orthorhombic bismuth vanadate, Cl-for-O substitution, Wyckoff 8d, x = 0.15, y = 0.31, z = 0.04
functional: r2SCAN with HSE06 band edges
remark: further charges may be stable
PL band width W(300 K) for hole capture by the 0 state: 0.62 eV

Sr2TiO9P2 [Cc], Ho-for-Sr substitution, at (0, 0.38, 0.5), Wyckoff 4a
functional: r2SCAN with HSE06 band edges
remark: further charges may be stable
PL band width W(300 K) for hole capture by the 0 state: 0.70 eV

La3CuSiS7 [P63], Zr on La's site
functional: r2SCAN with HSE06 band edges
remark: further charges may be stable
PL band width W(300 K) for hole capture by the 0 state: 0.33 eV

PtNa2Se2 [Cmc2_1], N-for-Se substitution, at (0, 0.05, 0.26), Wyckoff 4a
functional: r2SCAN with HSE06 band edges
PL band width W(300 K) for hole capture by the -1 state: 0.34 eV